Calculated properties

At the r2SCAN level, Mg2PdO4 (Imma) shows a wavenumber ν̃ of the most intense IR line of 518 1/cm, an absolute infrared intensity of the most intense band of 1092 km/mol, a sum of IR intensities of 3916 km/mol and a highest polar LO phonon frequency of 717 1/cm.
According to r2SCAN, SnMgCa (No. 189) has a B/G ratio of 1.19, a longitudinal speed of sound of 4.99 km/s, a transverse elastic wave velocity vt of 3.14 km/s, a mean acoustic wave velocity of 3.46 km/s, a θD of 344 K and a minimum phonon thermal conductivity of 0.70 W/(m·K).
At the PET-OMat-S (machine-learned potential) level, Pd3PtNi6 (Cm) (Cm order with 36% unlike pairs) shows a formation energy of 0.0 eV atom⁻¹.
At the r2SCAN level, FeSi (Pm-3m) shows a bulk resistivity at room temperature of 12 μΩ-cm.
At the r2SCAN+rVV10 with HSE06 band edges level, a P6₃/mmc C(0001) contact on Pm3̄m SrTiO₃(100) (remark: this method failed a lab check: a barrier's change between two metals on one substrate) shows a Schottky barrier height for electrons of 0.749 eV and a Schottky barrier height for holes of 2.59 eV.
At the r2SCAN+rVV10 level, MgTe (No. 136) shows a constant-volume specific heat capacity at 298 K of 0.308 J/(g K).
At the PBEsol level, BiTaNa₂O₆ (No. 146) shows a Debye temperature from elastic constants of 440.7 K.
According to r2SCAN+rVV10, La₅CaS₆ (No. 12) has a daylight transmittance of a 10 nm film of 79 %, a spectral extent of optical hyperbolicity of 0.00 eV and a ⟨ε2^inter⟩ (800–2500 nm) of 8.4.